formula  symmetry  functional  remark  result
sphalerite-type cadmium telluride  -  PBE  -  conventional cell volume (Z = 4) 291.4 Å³
YCoSi3  I4mm, tetragonal  r²SCAN  -  conventional cell volume (Z = 2) 154.7 Å³; volume per atom 15.47 Å³
K2Na2OBr2  I4/mmm, tetragonal  PBEsol  -  conventional cell volume (Z = 2) 384.1 Å³; volume per atom 27.44 Å³
V2MoS8  Cmm2, orthorhombic  PBEsol  -  conventional cell volume (Z = 2) 558.7 Å³
perovskite YGaO3  Pnma, orthorhombic  HSE06  -  conventional cell volume 218.8 Å³; number of atoms in the cell 20
Ba2MgSn2  Cmcm, orthorhombic  r²SCAN  -  conventional cell volume (20 atoms) 720.2 Å³; volume per atom 36.01 Å³
YFe2O4  C2/m, monoclinic  r2SCAN+U  -  conventional cell volume 353.6 Å³; number of formula units Z 4
monocalcium aluminate (CaAl2O4)  P2_1/m, monoclinic  r2SCAN+rVV10  -  conventional cell volume 143.2 Å³; number of atoms in the cell 14
WCoFe6  Fmmm, orthorhombic  HSE06  doubtful: it relaxed to a cell whose proportions differ from the given one's by over 8%  conventional cell volume (32 atoms) 415.9 Å³; volume per atom 13.00 Å³
tin ditelluride (SnTe2)  P6_3mc, hexagonal  r2SCAN+D3(BJ)  -  conventional cell volume (6 atoms) 190.3 Å³; volume per atom 31.71 Å³
Y4Hf2TiSnO14  C2/m  PBE  -  conventional cell volume (44 atoms) 570.7 Å³
Ta6Ag3Au  Amm2  SOGGA  -  conventional cell volume (Z = 2) 340.5 Å³
SrFeRu2O6  Fm-3m, cubic  PET-OMat-S (machine-learned potential)  -  conventional cell volume (40 atoms) 483.3 Å³
HgGa4As4Se  R3m  r2SCAN+rVV10  -  conventional cell volume (hexagonal axes, Z = 3) 707.1 Å³; volume per atom 23.57 Å³
potassium titanyl arsenate (KTiO(AsO4))  Pna2_1, orthorhombic  HSEsol  -  conventional cell volume (Z = 8) 910.7 Å³
IrRhNiAl3  P3m1, trigonal  SevenNet-0 (machine-learned potential)  -  conventional cell volume 79.73 Å³; number of atoms in the cell 6
BaBi2  Cmcm, orthorhombic  r²SCAN  -  conventional cell volume (Z = 4) 453.0 Å³; volume per atom 37.75 Å³
3R-molybdenum sulfide selenide  R3m, rhombohedral  GFN1-xTB (tight binding)  doubtful: it relaxed to a cell whose proportions differ from the given one's by over 8%  conventional cell volume (hexagonal axes) 167.7 Å³; number of formula units Z 3
NbHg  Pmma, orthorhombic  PBE  -  conventional cell volume 78.05 Å³; number of formula units Z 2
InTe  Pnnm  PBEsol  -  conventional cell volume (8 atoms) 237.9 Å³; volume per atom 29.74 Å³
Cu2SeTe  P-6m2, hexagonal  r²SCAN  -  conventional cell volume 74.91 Å³; number of formula units Z 1; volume per atom 18.73 Å³
La3YP4  Pm-3m, cubic  r²SCAN  -  conventional cell volume 213.8 Å³; number of atoms in the cell 8
TaWN2  P-3m1  revTPSS  -  conventional cell volume 125.1 Å³; number of formula units Z 3; volume per atom 10.43 Å³
Cu4(SeO3)(SeO4)3  Pm, monoclinic  r2SCAN+U+rVV10  -  conventional cell volume 286.6 Å³; number of formula units Z 1
Cu2ZnGeTe2S2  Pmn2_1, orthorhombic  r²SCAN  -  conventional cell volume (Z = 2) 361.9 Å³
W2O3I2Br2  P1  r2SCAN+rVV10  -  conventional cell volume 440.4 Å³; number of formula units Z 2
Hf2Pb  I4/mcm, tetragonal  r²SCAN  -  conventional cell volume 274.8 Å³; number of atoms in the cell 12; volume per atom 22.90 Å³
In4PAs2Sb  R3m, rhombohedral  PBEsol  -  conventional cell volume (hexagonal axes) 696.7 Å³; number of formula units Z 3
Cu2InBSe4  I-4, tetragonal  HSEsol  -  conventional cell volume (16 atoms) 321.6 Å³
GeSbSe  C2/m  MACE-MPA-0+D3(BJ) (machine-learned potential)  -  conventional cell volume 320.7 Å³; number of atoms in the cell 12
Hg2SiO4  Fddd  r2SCAN+rVV10  -  conventional cell volume 771.7 Å³; number of atoms in the cell 56
V3Cr2C  P4132  PBE  -  conventional cell volume (Z = 4) 278.9 Å³